Q: What does isotropic Eliashberg theory in r2SCAN give for InCu2Er (space group Fm-3m, No. 225)?
A: The superconducting temperature by isotropic Eliashberg theory in r2SCAN, with any correction for spin-orbit coupling is 0.0 K.